First-principles data

We ran HSE06 on rhombohedral cesium magnesium arsenide Cs₄MgAs₂ (R-3m) and found that its volume of the conventional unit cell (hexagonal axes) is 1033 Å³ and its number of formula units Z is 3.
When CsCl-type MnHg is calculated with PBE, the cell volume V (Z = 1) is 36.23 Å³ and the volume per atom is 18.12 Å³.
When CsCl-type baria is calculated with LDA, the unit cell volume (Z = 1) is 34.67 Å³.
When tetragonal Sb₃O₄Cl (P4/mmm) is calculated with r2SCAN, the conventional cell volume is 128.2 Å³ and the number of atoms in the cell is 8.
We ran HSE06 on tetragonal zinc indium antimonide Zn₂InSb₂ (I4/mmm) and found that its cell volume (10 atoms) is 255.0 Å³.
When tetragonal barium zirconium hafnium oxide Ba₂ZrHfO₆ (P4/mmm) is calculated with PBE, the unit cell volume is 149.3 Å³ and the number of atoms in the cell is 10.
We ran r2SCAN on CdHgZn4Se2Te4 (C2) and found that its conventional cell volume (24 atoms) is 688.1 Å³.
We ran LDA on trigonal CdZn₃S₂Te₂ (P3m1) and found that its unit cell volume is 191.6 Å³ and its number of atoms in the cell is 8.
We ran EAM (force field) on orthorhombic W-Ta compound W₃Ta (Ama2) and found that its unit cell volume (16 atoms) is 272.9 Å³.
When tetragonal potassium thallium niobium selenide KTl₂NbSe₄ (I-42m) is calculated with PBEsol, the cell volume (16 atoms) is 481.1 Å³ and the volume per atom is 30.07 Å³.
We ran PET-OMat-S (machine-learned potential) on VNiP (F-43m) and found that its unit cell volume (Z = 4) is 161.7 Å³.
We ran r2SCAN on orthorhombic strontium yttrium telluride SrY₂Te₄ (Cmcm) and found that its volume of the unit cell (28 atoms) is 974.0 Å³ and its volume per atom is 34.78 Å³.